DFT results

Crystal, Space group, System, Theory, Remark, γ_surf [J/m^2]
cubic F6 In2 K1 Sc1 (111) surface, "Fm-3m, No. 225", -, DFT (r2SCAN), perhaps lowered by a distortion, 0.3
chalcopyrite silver gallium telluride (110) surface, -, terminated by Te over AgGa, r2SCAN+rVV10, -, 0.4
tetragonal Al4 Mg5 Zn4 (101) surface, "I4/m, No. 87", film 11.3 angstroms in thickness, DFT (r2SCAN), -, 0.9
Ti5Al2C3, R-3m, (10-11) surface, DFT (r2SCAN), -, 2.3